Hg₃Mg₂Se₃Te₃Zn (Cm, no. 8) was studied in r²SCAN, where its lowest optical phonon at the zone centre (negative if imaginary) equals 26.39 cm⁻¹.
Within GGA-PBEsol, CaN₂Zr (R3̄m, no. 166) (at 8 GPa) is found to have a lowest optical phonon at the zone centre (negative if imaginary) of 170.2 cm⁻¹.
W2N (P63/mmc) (+0.8% biaxial strain in the (0001) plane) was studied in PET-OMAD-S (machine-learned potential), where its lowest optical phonon at the zone centre (negative if imaginary) equals 91.66 cm⁻¹.
Within r²SCAN, magnesium boron nitride (P4/mmm, no. 123) is found to have a lowest optical phonon at the zone centre (negative if imaginary) of 152.7 cm⁻¹, a mean lattice thermal conductivity at 300 K of 17.11 W/(m K), a lattice thermal conductivity across the c axis at 300 K of 19.39 W/(m K), a lattice thermal conductivity along the c axis at 300 K of 12.55 W/(m K) and a mean lattice thermal conductivity at 300 K with a single isotope of each element of 17.63 W/(m K).